Calculated properties

According to r²SCAN, harmonic, ZrO2 (Pca21) has an ω_upper/ω_lower of the lowest phonon gap (r2SCAN, 1 if none) of 1, a zero-point vibrational energy (ZPVE) from the r2SCAN meta-GGA of 69.3 meV/atom and a phonon entropy at 298 K calculated with r2SCAN of 51.3 J/(mol K). Experimentally, ZrO2 (monoclinic, P21/c) has a standard entropy of 49.79 J/(mol K) (298.15 K, assuming zero entropy at 0 K, adiabatic calorimetry). At the r²SCAN+rVV10, harmonic level, Nb4Pt4In3Ga (P-43m) shows an ω_upper/ω_lower of the lowest phonon gap (r2SCAN, 1 if none) of 1, a zero-point vibrational energy (ZPVE) from the r2SCAN meta-GGA of 30.0 meV/atom and a phonon entropy at 298 K calculated with r2SCAN of 403 J/(mol K). At the r²SCAN, harmonic level, tetragonal ZrTaSi (I4/mmm) shows an ω_upper/ω_lower of the lowest phonon gap (r2SCAN, 1 if none) of 1.32, a zero-point vibrational energy (ZPVE) from the r2SCAN meta-GGA of 39.6 meV/atom and a phonon entropy at 298 K calculated with r2SCAN of 84.3 J/(mol K). According to r²SCAN, harmonic, rhombohedral GdNi3Al9 (R32) has an ω_upper/ω_lower of the lowest phonon gap (r2SCAN, 1 if none) of 1.05, a zero-point vibrational energy (ZPVE) from the r2SCAN meta-GGA of 45.9 meV/atom and a phonon entropy at 298 K calculated with r2SCAN of 313 J/(mol K). According to r²SCAN, harmonic, MgB2C6 (P21/c) has an ω_upper/ω_lower of the lowest phonon gap (r2SCAN, 1 if none) of 1, a zero-point vibrational energy (ZPVE) from the r2SCAN meta-GGA of 145.1 meV/atom and a phonon entropy at 298 K calculated with r2SCAN of 71.1 J/(mol K). At the r²SCAN, harmonic level, B2 ScCo shows an ω_upper/ω_lower of the lowest phonon gap (r2SCAN, 1 if none) of 1, a zero-point vibrational energy (ZPVE) from the r2SCAN meta-GGA of 35.9 meV/atom and a phonon entropy at 298 K calculated with r2SCAN of 57.4 J/(mol K). According to r²SCAN, harmonic, monoclinic Ga3O4 (C2/m) has an ω_upper/ω_lower of the lowest phonon gap (r2SCAN, 1 if none) of 1, a zero-point vibrational energy (ZPVE) from the r2SCAN meta-GGA of 70.4 meV/atom and a phonon entropy at 298 K calculated with r2SCAN of 128.1 J/(mol K). According to r²SCAN+rVV10, harmonic, trigonal Ca4YScN4 (P-3m1) (at: M) has an ω_upper/ω_lower of the lowest phonon gap (r2SCAN, 1 if none) of 1, a zero-point vibrational energy (ZPVE) from the r2SCAN meta-GGA of 52.5 meV/atom, a phonon entropy at 298 K calculated with r2SCAN of 227 J/(mol K) and a lowest phonon frequency at the M point (r2SCAN, negative if imaginary) of 49 cm-1. According to r²SCAN, harmonic, ilmenite-type sodium metaniobate (NaNbO3) (R-3) has an ω_upper/ω_lower of the lowest phonon gap (r2SCAN, 1 if none) of 1, a zero-point vibrational energy (ZPVE) from the r2SCAN meta-GGA of 66.2 meV/atom and a phonon entropy at 298 K calculated with r2SCAN of 98.5 J/(mol K). In experiments on NaNbO3 (rhombic, Pbcm), the standard entropy is 117 J/(mol K) (298 K). At the r²SCAN, harmonic level, rutile HfO2 (P42/mnm) shows an ω_upper/ω_lower of the lowest phonon gap (r2SCAN, 1 if none) of 1.04, a zero-point vibrational energy (ZPVE) from the r2SCAN meta-GGA of 65.0 meV/atom and a phonon entropy at 298 K calculated with r2SCAN of 61.2 J/(mol K). As measured, HfO2 (hafnia) has a standard entropy of 14.18 cal/(mol K) (298.15 K). At the r²SCAN, harmonic level, monoclinic Sc8Sb4S3 (C2/m) shows an ω_upper/ω_lower of the lowest phonon gap (r2SCAN, 1 if none) of 1.08, a zero-point vibrational energy (ZPVE) from the r2SCAN meta-GGA of 31.0 meV/atom and a phonon entropy at 298 K calculated with r2SCAN of 510 J/(mol K). According to r²SCAN, harmonic, PbNb2O6 (Pbcn) has an ω_upper/ω_lower of the lowest phonon gap (r2SCAN, 1 if none) of 1.02, a zero-point vibrational energy (ZPVE) from the r2SCAN meta-GGA of 62.9 meV/atom and a phonon entropy at 298 K calculated with r2SCAN of 205.2 J/(mol K). At the r²SCAN+rVV10, harmonic level, Ga4As3P (P-43m) shows an ω_upper/ω_lower of the lowest phonon gap (r2SCAN, 1 if none) of 1.22, a zero-point vibrational energy (ZPVE) from the r2SCAN meta-GGA of 37.2 meV/atom and a phonon entropy at 298 K calculated with r2SCAN of 243.2 J/(mol K). At the r²SCAN, harmonic level, monoclinic Ni4SiB (P21/m) shows an ω_upper/ω_lower of the lowest phonon gap (r2SCAN, 1 if none) of 1.12, a zero-point vibrational energy (ZPVE) from the r2SCAN meta-GGA of 50.5 meV/atom, a phonon entropy at 298 K calculated with r2SCAN of 139.8 J/(mol K) and a volumetric heat capacity at 298 K in the harmonic approximation (r2SCAN) of 3.59 MJ/(m³·K). According to r²SCAN+rVV10, harmonic, tetragonal Ba4TiBi4 (P42/nmc) has an ω_upper/ω_lower of the lowest phonon gap (r2SCAN, 1 if none) of 2, a zero-point vibrational energy (ZPVE) from the r2SCAN meta-GGA of 16.1 meV/atom and a phonon entropy at 298 K calculated with r2SCAN of 460.8 J/(mol K). According to r²SCAN, harmonic, hexagonal ScPt2In2 (P63/mmc) (element: Sc) has an ω_upper/ω_lower of the lowest phonon gap (r2SCAN, 1 if none) of 1, a zero-point vibrational energy (ZPVE) from the r2SCAN meta-GGA of 21.3 meV/atom, a phonon entropy at 298 K calculated with r2SCAN of 214.0 J/(mol K), a r2SCAN Sc-projected mean phonon frequency ⟨ω⟩ of 142 cm-1, a r²SCAN average force constant of scandium of 56 N/m and a single-axis r.m.s. atomic displacement √⟨u²⟩ of Sc at T = 0 K (r2SCAN meta-GGA) of 0.0538 Å. At the r²SCAN, harmonic level, BaS8 (C2) (element: Ba) shows an ω_upper/ω_lower of the lowest phonon gap (r2SCAN, 1 if none) of 1.13, a zero-point vibrational energy (ZPVE) from the r2SCAN meta-GGA of 39.0 meV/atom, a phonon entropy at 298 K calculated with r2SCAN of 310.5 J/(mol K), a r2SCAN Ba-projected mean phonon frequency ⟨ω⟩ of 76 cm-1 and a r²SCAN average force constant of barium of 62 N/m. At the r²SCAN, harmonic level, rhombohedral Ca7Si16O39 (R3) shows an ω_upper/ω_lower of the lowest phonon gap (r2SCAN, 1 if none) of 1.02, a zero-point vibrational energy (ZPVE) from the r2SCAN meta-GGA of 93.4 meV/atom and a phonon entropy at 298 K calculated with r2SCAN of 998 J/(mol K). At the r²SCAN+rVV10, harmonic level, ScInS3 (I41/amd) shows an ω_upper/ω_lower of the lowest phonon gap (r2SCAN, 1 if none) of 1, a zero-point vibrational energy (ZPVE) from the r2SCAN meta-GGA of 39.1 meV/atom and a phonon entropy at 298 K calculated with r2SCAN of 147.0 J/(mol K). According to r²SCAN+rVV10, harmonic, half-Heusler ThPtSn (element: Pt) has an ω_upper/ω_lower of the lowest phonon gap (r2SCAN, 1 if none) of 1, a zero-point vibrational energy (ZPVE) from the r2SCAN meta-GGA of 19.9 meV/atom, a phonon entropy at 298 K calculated with r2SCAN of 130.2 J/(mol K), a r2SCAN Pt-projected mean phonon frequency ⟨ω⟩ of 86 cm-1, a r²SCAN average force constant of platinum of 94 N/m and a single-axis r.m.s. atomic displacement √⟨u²⟩ of Pt at T = 0 K (r2SCAN meta-GGA) of 0.0337 Å. At the r²SCAN, harmonic level, trigonal ScGa2RhO6 (P-3m1) shows an ω_upper/ω_lower of the lowest phonon gap (r2SCAN, 1 if none) of 1, a zero-point vibrational energy (ZPVE) from the r2SCAN meta-GGA of 72.8 meV/atom and a phonon entropy at 298 K calculated with r2SCAN of 163 J/(mol K). At the r²SCAN+rVV10, harmonic level, Ba8P5H (I-4) (element: H) shows an ω_upper/ω_lower of the lowest phonon gap (r2SCAN, 1 if none) of 1.08, a zero-point vibrational energy (ZPVE) from the r2SCAN meta-GGA of 25.0 meV/atom, a phonon entropy at 298 K calculated with r2SCAN of 584 J/(mol K), a r2SCAN H-projected mean phonon frequency ⟨ω⟩ of 348 cm-1, a r²SCAN average force constant of hydrogen of 8 N/m and a single-axis r.m.s. atomic displacement √⟨u²⟩ of H at T = 0 K (r2SCAN meta-GGA) of 0.242 Å. At the harmonic phonons (r²SCAN, with PBEsol+U's Born charges) level, hexagonal Ni5O4S (P63/mmc) shows an ω_upper/ω_lower of the lowest phonon gap (r2SCAN, 1 if none) of 1, a zero-point vibrational energy (ZPVE) from the r2SCAN meta-GGA of 52.2 meV/atom, a phonon entropy at 298 K calculated with r2SCAN of 214 J/(mol K) and a C_v (r2SCAN, harmonic, T = 298 K) of 212 J/(mol K). At the r²SCAN, harmonic level, triclinic Sr3HgHf2Zr2O12 (P1) (element: Hg) shows an ω_upper/ω_lower of the lowest phonon gap (r2SCAN, 1 if none) of 1.17, a zero-point vibrational energy (ZPVE) from the r2SCAN meta-GGA of 55.0 meV/atom, a phonon entropy at 298 K calculated with r2SCAN of 486 J/(mol K), a r2SCAN Hg-projected mean phonon frequency ⟨ω⟩ of 68 cm-1, a r²SCAN average force constant of mercury of 86 N/m and a single-axis r.m.s. atomic displacement √⟨u²⟩ of Hg at T = 0 K (r2SCAN meta-GGA) of 0.0404 Å. According to r²SCAN+rVV10, harmonic, monoclinic AgSbTe (C2/m) has an ω_upper/ω_lower of the lowest phonon gap (r2SCAN, 1 if none) of 1.08, a zero-point vibrational energy (ZPVE) from the r2SCAN meta-GGA of 17.3 meV/atom and a phonon entropy at 298 K calculated with r2SCAN of 148.8 J/(mol K). According to r²SCAN+rVV10, harmonic, rhombohedral As2Te2Se (R-3m) (remark: relaxed again to a volume 8% larger than its try's) has an ω_upper/ω_lower of the lowest phonon gap (r2SCAN, 1 if none) of 1, a zero-point vibrational energy (ZPVE) from the r2SCAN meta-GGA of 20.5 meV/atom and a phonon entropy at 298 K calculated with r2SCAN of 217.0 J/(mol K). According to r²SCAN, harmonic, triclinic Nd2Zr3O9 (P-1) has an ω_upper/ω_lower of the lowest phonon gap (r2SCAN, 1 if none) of 1, a zero-point vibrational energy (ZPVE) from the r2SCAN meta-GGA of 62.2 meV/atom and a phonon entropy at 298 K calculated with r2SCAN of 286 J/(mol K). At the r²SCAN, harmonic level, monoclinic V3P5 (Cm) shows an ω_upper/ω_lower of the lowest phonon gap (r2SCAN, 1 if none) of 1, a zero-point vibrational energy (ZPVE) from the r2SCAN meta-GGA of 57.1 meV/atom and a phonon entropy at 298 K calculated with r2SCAN of 148.0 J/(mol K). At the r²SCAN+rVV10, harmonic level, orthorhombic Rb2Ba2SbP (Cmm2) (element: Ba) shows an ω_upper/ω_lower of the lowest phonon gap (r2SCAN, 1 if none) of 1.13, a zero-point vibrational energy (ZPVE) from the r2SCAN meta-GGA of 15.8 meV/atom, a phonon entropy at 298 K calculated with r2SCAN of 311.4 J/(mol K), a r2SCAN Ba-projected mean phonon frequency ⟨ω⟩ of 78 cm-1, a r²SCAN average force constant of barium of 59 N/m and a single-axis r.m.s. atomic displacement √⟨u²⟩ of Ba at T = 0 K (r2SCAN meta-GGA) of 0.0456 Å. At the r²SCAN, harmonic level, BeAl2O4 (Fd-3m) shows an ω_upper/ω_lower of the lowest phonon gap (r2SCAN, 1 if none) of 1, a zero-point vibrational energy (ZPVE) from the r2SCAN meta-GGA of 97.6 meV/atom and a phonon entropy at 298 K calculated with r2SCAN of 64.4 J/(mol K). As measured, BeAl2O4 (chrysoberyl, Pnma) has a standard entropy of 66.3 J/(mol K) (298 K). At the r²SCAN, harmonic level, cubic Ni2VAl (Fm-3m) shows an ω_upper/ω_lower of the lowest phonon gap (r2SCAN, 1 if none) of 1.11, a zero-point vibrational energy (ZPVE) from the r2SCAN meta-GGA of 36.6 meV/atom and a phonon entropy at 298 K calculated with r2SCAN of 124.4 J/(mol K). At the r²SCAN, harmonic level, Ca3Pt2 (R-3) shows an ω_upper/ω_lower of the lowest phonon gap (r2SCAN, 1 if none) of 1.33, a zero-point vibrational energy (ZPVE) from the r2SCAN meta-GGA of 23.6 meV/atom and a phonon entropy at 298 K calculated with r2SCAN of 205.0 J/(mol K).